Calculated properties

r2SCAN+U run on rhombohedral RhNiF6 (space group R-3) finished: 11 component of the elastic stiffness tensor in Voigt notation = 78.0 GPa, 12 component of the elastic stiffness tensor in Voigt notation = 5.2 GPa, 13 component of the elastic stiffness tensor in Voigt notation = 40.1 GPa, 33 component of the elastic stiffness tensor in Voigt notation = 106 GPa, 44 component of the elastic stiffness tensor in Voigt notation = 53.7 GPa, 14 component of the elastic stiffness tensor in Voigt notation = -23.5 GPa
DFT-r2SCAN run on trigonal Zr3HfC2Se2 (space group P3m1) finished: 11 component of the elastic stiffness tensor in Voigt notation = 290 GPa, 12 component of the elastic stiffness tensor in Voigt notation = 84.1 GPa, 13 component of the elastic stiffness tensor in Voigt notation = 97.4 GPa, 33 component of the elastic stiffness tensor in Voigt notation = 313 GPa, 44 component of the elastic stiffness tensor in Voigt notation = 130 GPa, 14 component of the elastic stiffness tensor in Voigt notation = 1.1 GPa
DFT-PBEsol run on tetragonal CoLa4Te2 (space group I4/mmm), (100) surface, film thickness 4.8 Å finished: surface energy per unit area = 0.70 J/m^2
DFT-r2SCAN run on tetragonal In2La4O (space group I4/mmm) finished: La 5d projected DOS at the Fermi level (states/eV per La atom) = 0.45, La 4f projected DOS at the Fermi level (states/eV per La atom) = 0.062, In 5s projected DOS at the Fermi level (states/eV per In atom) = 0.012, In 5p projected DOS at the Fermi level (states/eV per In atom) = 0.26, O 2p projected DOS at the Fermi level (states/eV per O atom) = 0.012
DFT-r2SCAN run on monoclinic Nb2Si2O12S (space group Cc) finished: V/N = 14.8 A^3/atom
DFT-HSE06 run on monoclinic Ta2FeBa3O9 (space group C2/m) finished: magnitude of the largest Fe magnetic moment within atomic spheres = 3.52 Bohr magnetons
evGW0@r2SCAN run on trigonal Zn2MgP2 (space group P-3m1) finished: calculated band gap = 1.38 eV
r2SCAN+rVV10 run on Na3LaAc2Te6 (space group C2/m) finished: conduction-band effective mass at 18° from [101] = 0.46 m_0, electron effective mass along [010] = 0.48 m_0, conduction-band effective mass at 23° from [10−1] = 0.52 m_0
r2SCAN+D4 run on orthorhombic HSiAsO3 (space group Pnma) finished: ΔEf = -1.62 eV atom⁻¹
r2SCAN+U run on BaNiReO6 (space group C2) finished: convex hull distance ΔE_hull = 95 meV per atom, mass per unit volume = 6.10 g/cm³, SOC-corrected formation energy = -1.972 eV atom⁻¹
DFT-r2SCAN run on BaSeO4 (space group I41/a) finished: 11 component of the elastic stiffness tensor in Voigt notation = 106 GPa, 12 component of the elastic stiffness tensor in Voigt notation = 49.5 GPa, 13 component of the elastic stiffness tensor in Voigt notation = 48.4 GPa, 33 component of the elastic stiffness tensor in Voigt notation = 93.3 GPa, 44 component of the elastic stiffness tensor in Voigt notation = 28.6 GPa, 66 component of the elastic stiffness tensor in Voigt notation = 24.2 GPa
DFT-r2SCAN run on orthorhombic Sn4Mn4Pr3 (space group Immm) finished: density of states at the Fermi level = 0.52 per eV per atom
rVV10 run on monoclinic TiTa2HfSe8 (space group Cm), atomically thin sheet, thickness of 2 layers finished: cleavage energy Ecl = 0.48 J/m^2
DFT-r2SCAN run on stumpflite (PtSb) finished: average phonon frequency of the Pt atoms = 88 cm-1, average phonon frequency of the Sb atoms = 124 cm-1
r2SCAN+rVV10 and r2SCAN run on BeCN2 (space group Cm) (remark: signs depend on the cell's orientation) finished: e11 component of the piezoelectric stress tensor = -0.22 C/m², e12 component of the piezoelectric stress tensor = 0.05 C/m², e13 component of the piezoelectric stress tensor = 0.01 C/m², e15 component of the piezoelectric stress tensor = -0.03 C/m², e24 component of the piezoelectric stress tensor = -0.15 C/m², e26 component of the piezoelectric stress tensor = 0.07 C/m²
HSE06+D3 run on rhombohedral HfAlTe3 (space group R-3) (remark: with a line 81% as strong at 127 cm⁻¹) finished: strongest IR-active phonon frequency from the HSE06 hybrid functional = 310 cm-1